{"compound": "AgBiO2", "space_group": "P21/m, monoclinic", "method": "LDA", "volume of the conventional unit cell (Z = 2) [Å³]": 133.8, "volume per atom [Å³]": 16.73}